KLiPtTe2 [P21/m] by r2SCAN+rVV10 => density ρ 5.80 g/cm^3, energy relative to competing phases 75 meV per atom, E_coh 3.57 eV/atom
TaHf₂LuO₈ [P1, No. 1] by r2SCAN => density ρ 10.00 g/cm^3, energy relative to competing phases 30 meV per atom, E_coh 7.61 eV/atom
ScY₂C₄S [Immm, No. 71] by r2SCAN => density ρ 4.15 g/cm^3, energy relative to competing phases 167 meV per atom, E_coh 6.47 eV/atom, density of states at the Fermi energy 0.36 per eV per atom
V₄Sb₂H [I4/mmm, No. 139] by PBEsol => density ρ 7.46 g/cm^3, density of states at the Fermi energy 0.65 per eV per atom
Re₂GdSi₂ [I4/mmm, No. 139] by r2SCAN => density ρ 11.31 g/cm^3, E_coh 6.17 eV/atom, density of states at the Fermi energy 0.70 per eV per atom
Au₅La [F4̄3m, No. 216] by r2SCAN+rVV10 => density ρ 15.53 g/cm^3, E_coh 4.40 eV/atom, density of states at the Fermi energy 0.48 per eV per atom
Ti₂LiO₄ [C2/m, No. 12] by r2SCAN+U => density ρ 3.66 g/cm^3, energy relative to competing phases 38 meV per atom
Cu₂GeS₄ [P3̄m1, No. 164] by PBEsol => density ρ 4.43 g/cm^3, density of states at the Fermi energy 0.29 per eV per atom
NaBF₄ [Cmcm, No. 63] by PBE => density ρ 2.19 g/cm^3, E_coh 4.95 eV/atom [measured: density 2.47 g/cm³ (orthorhombic)]
Au₃Cs₄F [I4̄m2, No. 119] by r2SCAN+rVV10 => density ρ 6.56 g/cm^3, energy relative to competing phases 42 meV per atom, E_coh 2.85 eV/atom
FeLa₂LiO₆ [R3̄, No. 148] by PBE => density ρ 6.30 g/cm^3, energy relative to competing phases -64 meV per atom, E_coh 5.89 eV/atom
PSF3 [R3m] by r2SCAN+D4 => density ρ 1.82 g/cm^3, energy relative to competing phases 22 meV per atom
NbWTaP₃ [P3m1, No. 156] by LDA => density ρ 10.23 g/cm^3, ⟨dNN⟩ 2.476 Å, unit-cell edge length a 3.250 Å, lattice parameter c 9.774 Å, average distance from the Nb site to its 6 nearest neighbors 2.501 Å
Al₂Fe₃Ag₅S₁₀ [Pm, No. 6] by r2SCAN+rVV10 => density ρ 4.34 g/cm^3, energy relative to competing phases 27 meV per atom, E_coh 4.03 eV/atom
Al₄ZrC₄ [P3̄m1, No. 164] by r2SCAN+rVV10 => density ρ 3.88 g/cm^3, energy relative to competing phases 20 meV per atom, E_coh 6.16 eV/atom, density of states at the Fermi energy 0.08 per eV per atom
CdMnV2O6 [P21/m] by PBE+U => density ρ 3.79 g/cm^3